Calculated properties

Crystal, Symmetry, Functional, Result
tiemannite (mercury(II) selenide), -, r²SCAN+D4, unit cell volume 233.6 Å³; number of formula units Z 4
Rh2Al3, "P-3m1, trigonal", DFT-PBEsol, unit-cell volume (5 atoms) 75.96 Å³
LiAuAt2, "P3m1, trigonal", PET-MAD-S 1.6 (machine-learned potential), cell volume (Z = 1) 150.1 Å³
rock-salt PbTe, Fm-3m, DFT-PBEsol, unit cell volume (Z = 4) 267.0 Å³
CaFe4Al8, "I4/mmm, tetragonal", DFT (r2SCAN), volume of the conventional unit cell (26 atoms) 385.8 Å³; volume per atom 14.84 Å³
CsRb3Cd4O2Se4, "P1, triclinic", hybrid DFT (HSE06), unit cell volume (14 atoms) 399.1 Å³; volume per atom 28.51 Å³
LuScAs2O8, "I-4m2, tetragonal", DFT (LDA), unit cell volume 283.2 Å³; number of atoms in the cell 24
HfGeO4, Pmn21, PET-OMat-S (machine-learned potential), conventional cell volume 134.7 Å³; number of formula units Z 2; volume per atom 11.22 Å³
elemental lithium, "Im-3m, cubic", PET-OMat-S (machine-learned potential), unit cell volume 40.31 Å³; number of atoms in the cell 2
cubic perovskite barium bismuth oxide, -, SevenNet-0 (machine-learned potential), unit cell volume 86.85 Å³; number of atoms in the cell 5
In2GaAl2P5, R3m, GFN1-xTB (tight binding), "unit-cell volume (hexagonal axes, 30 atoms) 704.0 Å³"
Co2Ga2Ge, "P-3m1, trigonal", AM05, cell volume (5 atoms) 65.73 Å³; volume per atom 13.15 Å³
HfZrTiSe5S, "Cm, monoclinic", HSE06+D3(BJ), cell volume (Z = 2) 403.1 Å³
CsGa(SO4)2, "P-3, trigonal", DFT (r2SCAN), cell volume V (12 atoms) 178.7 Å³
MoAs2, C2/m, PET-MAD-S 1.6 (machine-learned potential), unit cell volume 206.3 Å³; number of formula units Z 4
Hf2Mo2S3Te5, "Pm, monoclinic", PBE+D3(BJ), conventional cell volume 284.1 Å³; number of atoms in the cell 12
beta-gallium sesquioxide, -, PBE+D3(BJ), volume of the conventional unit cell 218.0 Å³; number of formula units Z 4
Ag3Sn, "Fm-3m, cubic", WC, cell volume V 298.0 Å³; number of formula units Z 4
CsBa2ReO6, "R-3, rhombohedral", DFT (r2SCAN), "volume of the conventional unit cell (hexagonal axes, Z = 3) 553.5 Å³"
WZrTa2Ge2, I4mm, DFT-PBEsol, volume of the conventional unit cell (Z = 2) 206.4 Å³
Zr2VCo2Cu, "C2/m, monoclinic", PET-OMat-S (machine-learned potential), unit-cell volume (Z = 2) 176.6 Å³; volume per atom 14.72 Å³
Ba2Cu3Ga, "Pmm2, orthorhombic", r²SCAN+SOC, volume of the conventional unit cell (6 atoms) 152.5 Å³
W3B2, P4/mbm, HISS, unit cell volume 112.9 Å³; number of atoms in the cell 10
antimony selenide iodide, "P3m1, trigonal", r²SCAN+D3(BJ), unit cell volume 98.42 Å³; number of atoms in the cell 3; volume per atom 32.81 Å³
Cu2Pb3GeAs6, "P1, triclinic", DFT (r2SCAN), volume of the conventional unit cell 312.1 Å³; number of formula units Z 1
AsTe, "Fm-3m, cubic", rev-vdW-DF2, cell volume 213.9 Å³; number of formula units Z 4
In2PBi, I-42d, r²SCAN+SOC, volume of the unit cell 503.7 Å³; number of formula units Z 4
KLiNiC2, Cm, r²SCAN+rVV10, conventional cell volume 196.4 Å³; number of formula units Z 2; volume per atom 19.64 Å³
PtAu2Ni4, "Cmmm, orthorhombic", EAM (force field), cell volume V 187.4 Å³; number of atoms in the cell 14
Cd2SSe, R-3m, optB88-vdW, unit-cell volume (hexagonal axes) 271.3 Å³; number of atoms in the cell 12; volume per atom 22.61 Å³
Ag2TeI6, P-31m, MACE-MPA-0+D3(BJ) (machine-learned potential), cell volume V 313.9 Å³; number of formula units Z 1
MgZnGeO4, Cm, MACE-MPA-0+D3(BJ) (machine-learned potential), cell volume V (14 atoms) 159.7 Å³